crystal, symmetry, theory, result, measured
F-43m InAs(110) on Fdd2 Au2O3(010), -, r2SCAN+rVV10 with HSE06 band edges, band offset VBM(InAs) − VBM(Au2O3) 0.67 eV; band offset CBM(InAs) − CBM(Au2O3) -1.54 eV, -
Pt5Ga2Al, Pbam, DFT-r2SCAN, avg. Bader charge (Pt) -0.82 e; avg. Bader charge (Ga) 0.93 e; avg. Bader charge (Al) 2.23 e, -
Rh2Cd5, "Pbam, #55", DFT-r2SCAN, imaginary dielectric function ε2 (interband only) at 3 eV 12; imaginary dielectric function ε2 (interband only) at 5 eV 6.2, -
wurtzite InP, P63mc, r2SCAN+rVV10, K/μ 2.11; P-wave velocity VP 4.92 km s⁻¹; transverse speed of sound 2.65 km s⁻¹; mean acoustic wave velocity 2.96 km s⁻¹; Debye temperature 299 K; minimal lattice thermal conductivity (k_min) 0.66 W/m-K, "InP (zincblende, F-43m): longitudinal speed of sound 5.13 km/s (300 K), transverse speed of sound 3.1 km/s (300 K), Debye temperature 321 K (300 K)"